{"formula": "monoclinic ScIBr", "sg": "P2_1/m", "xc": "r2SCAN+D3(BJ)", "cell parameter a [Å]": 6.695, "length of lattice vector b [Å]": 3.897, "lattice constant c [Å]": 6.871}
{"formula": "hexagonal intermetallic CePt2Sn", "sg": "P6_3/mmc", "xc": "r²SCAN", "DOS at the Fermi level (SOC included) [per eV per atom]": 1.11}
{"formula": "triclinic Hg2(H2S)(SH)", "sg": "P1", "xc": "r2SCAN+rVV10", "Hg 5d PDOS per atom integrated over occupied states": 10, "occupied Hg 5d band centre relative to E_F [eV]": -7.07, "H 1s PDOS per atom integrated over occupied states": 0.6, "occupied H 1s band centre relative to E_F [eV]": -6.96, "S 3p PDOS per atom integrated over occupied states": 4.7, "occupied S 3p band centre relative to E_F [eV]": -4.37}
{"formula": "tetragonal Fr2K2OI2", "sg": "I4/mmm", "xc": "r2SCAN+D3(BJ)-ATM", "electron effective mass [m_0]": 0.32}
{"formula": "trigonal Zr2WS2Se4", "sg": "P3m1", "xc": "r2SCAN+rVV10", "electronic density of states near the Fermi level (within about 0.2 eV) [states/eV per atom]": 0.230}
{"formula": "MoZrTa2Si2", "sg": "Fmm2", "xc": "GGA-PBEsol", "heat of formation [eV/atom]": -0.57}
{"formula": "UGa3", "sg": "Pm-3m", "xc": "r²SCAN", "DOS at the Fermi level (SOC included) [per eV per atom]": 0.46}
{"formula": "monoclinic NaMn(SO4)2", "sg": "C2/m", "xc": "r2SCAN+U", "total magnetic moment per atom [μB/atom]": 0.00}
{"formula": "orthorhombic intermetallic Ra2Sn", "sg": "Pnma", "xc": "HSE", "total magnetic moment per atom [μB/atom]": 0.00}
{"formula": "triclinic silver dimolybdate", "case": "self-localized electron", "xc": "r²SCAN", "polaron self-trapping energy [eV]": 0.28, "depth of the level below the bottom of the conduction band [eV]": 0.80, "energy cost of the lattice distortion [eV]": 0.52}
{"formula": "HfAg", "sg": "P4/nmm", "case": "(001) surface, 19.6 Å film", "xc": "r²SCAN", "mean nearest-neighbour distance [Å]": 2.865, "geometric slab thickness excluding atomic radii [Å]": 17.69, "separation of the closest pair of atoms [Å]": 2.836}
{"formula": "CaNb2O6(100) deposited on ZnGa2O4(111)", "xc": "r2SCAN+rVV10", "work of separation W_sep [J m-2]": 2.57, "minimum distance across the interface d_min [Å]": 2.03, "interface dipole [eV]": -3.07}
{"formula": "marcasite ruthenium diphosphide", "case": "calculated at 300 K", "xc": "r²SCAN", "cubic anharmonicity of the forces at classical thermal amplitudes as a percentage of the harmonic term": 11, "100 × τ_4ph⁻¹/τ_total⁻¹ for heat-carrying modes": 2, "coherences' conductivity κ_C as a percentage of total lattice thermal conductivity": 0.00}
{"formula": "NaZn3(CO3)4", "sg": "R32", "xc": "HSE", "theoretical energy gap for one spin direction [eV]": 6.53}
{"formula": "hexagonal intermetallic Zr3Pt2RuZn3", "sg": "P-62m", "xc": "PET-OMAD-S (machine-learned potential)", "G_VRH [GPa]": 55.12, "VRH-averaged elastic modulus E [GPa]": 147.5, "elastic tensor component C11 [GPa]": 239.5, "elastic tensor component C12 [GPa]": 137.6, "elastic tensor component C13 [GPa]": 122.4, "elastic tensor component C33 [GPa]": 163.6}
{"formula": "Fr4Tl5As", "sg": "I4", "xc": "r²SCAN", "mean Bader atomic volume of francium [Å3]": 53.0, "mean Bader atomic volume of thallium [Å3]": 48.3, "mean Bader atomic volume of arsenic [Å3]": 37.9}
{"formula": "tetragonal barium gold phosphide Ba8AuP5", "sg": "I-4", "xc": "HSE", "theoretical direct gap E_g^dir [eV]": 1.57, "theoretical electronic band gap E_g with SOC included [eV]": 1.30, "theoretical smallest same-k valence-to-conduction gap with SOC [eV]": 1.41}
{"formula": "ScTi2VO6", "sg": "P1", "xc": "r2SCAN+U", "heat of formation [eV/atom]": -3.20}
{"formula": "rhombohedral chromium vanadium molybdenum oxide Cr2VMoO6", "sg": "R3", "case": "calculated at 300 K", "xc": "r2SCAN+U", "frequency ω at which the normalized cumulative κ_L of 100 nm grains reaches 50% [cm-1]": 119, "frequency ω at which the normalized cumulative κ_L of 100 nm grains reaches 90% [cm-1]": 270}
{"formula": "Na2MgSi5O12", "sg": "P2/c", "case": "P on Si's site, site 4g at 0.2 0.34 0.46", "xc": "HSE", "(+/-) thermodynamic transition level above the valence band edge [eV]": 5.64, "(+/-) thermodynamic transition level below the conduction band edge [eV]": 1.36}
{"formula": "tetragonal intermetallic La2Y4Li5Ag", "sg": "I4/mmm", "xc": "r²SCAN", "heat of formation [eV/atom]": 0.04}
{"formula": "rhombohedral Ag2MnTeO6", "sg": "R3", "xc": "r2SCAN+U", "volume [Å3/atom]": 12.8}
{"formula": "Na2PtBr6", "sg": "R-3", "xc": "r2SCAN+rVV10", "shear modulus μ [GPa]": 9.3, "Young's modulus [GPa]": 23.6, "lateral contraction ratio ν": 0.27, "mass per unit volume [g cm⁻³]": 4.84, "K [GPa]": 16.4, "A_U": 0.82}
{"formula": "rhombohedral calcium mercury iodide CaHgI2 (11-20) surface", "sg": "R-3m", "case": "t_film = 11.0 Å", "xc": "HSE", "theoretical minimum direct band gap [eV]": 3.914}